Calculations on Li2Ni6RhH9 [P-3m1] with DFT (r2SCAN) yield a mass per unit volume of 6.55 g/cc, a decomposition energy ΔE_d (compound minus competing phases) of 100 meV/atom, an E_coh of 3.29 eV/atom and a total DOS at the Fermi energy of 0.36 per eV per atom.
Calculations on PrNiHg [P6̄2m] with DFT (r2SCAN) yield a mass per unit volume of 10.42 g/cc, a decomposition energy ΔE_d (compound minus competing phases) of 63 meV/atom and a total DOS at the Fermi energy of 0.72 per eV per atom.